DFT (r2SCAN) gives NaAg3F6 (space group Amm2) a unit cell volume of 309.4 Å³, a number of formula units Z of 2 and a volume per atom of 15.47 Å³.
DFT (r2SCAN) gives NaGeTeO₅ (space group C2/c) a volume of the conventional unit cell of 421.4 Å³ and a number of formula units Z of 4.
r2SCAN+rVV10 predicts that TlCuScSe₃ (thallium copper scandium selenide) (space group P2₁/m) has a cell volume V of 290.6 Å³ and a number of atoms in the cell of 12.
PET-OMat-S (machine-learned potential) gives ZrW₂MoN₄ (zirconium tungsten molybdenum nitride) (space group P3m1) a conventional cell volume of 85.15 Å³, a number of formula units Z of 1 and a volume per atom of 10.64 Å³.
HSEsol predicts that the Nb-Pt compound NbPt (space group Pm3̄m) has a cell volume (2 atoms) of 32.77 Å³ and a volume per atom of 16.38 Å³.
PET-OMat-S (machine-learned potential) gives the V-Mo-Ru compound V₃Mo₂Ru (space group P4/mmm) a cell volume V (6 atoms) of 85.09 Å³ and a volume per atom of 14.18 Å³.
DFT (r2SCAN) predicts that KLiCdS₂ (potassium lithium cadmium sulfide) (space group P3m1) has a conventional cell volume of 116.5 Å³ and a number of formula units Z of 1.
DFT (PBE) gives In₂GaAlP₄ (indium gallium aluminum phosphide) (space group P4̄m2) a unit cell volume of 187.9 Å³, a number of formula units Z of 1 and a volume per atom of 23.48 Å³.
r2SCAN+rVV10 gives ScAlN₂ (scandium aluminum nitride) (space group P4/nmm) a unit cell volume of 79.41 Å³ and a number of formula units Z of 2.
DFT (PBE) gives VNb₂CN₂ (space group P6̄m2) a unit cell volume (6 atoms) of 62.42 Å³ and a volume per atom of 10.40 Å³.
DFT (PBEsol) predicts that Hf4TiC5 (space group R-3m) has a unit cell volume (hexagonal axes) of 353.2 Å³, a number of formula units Z of 3 and a volume per atom of 11.77 Å³.
MACE-MPA-0 (machine-learned potential) gives InAlS₃ (indium aluminum sulfide) (space group C2/m) a cell volume V (20 atoms) of 429.7 Å³ and a volume per atom of 21.49 Å³.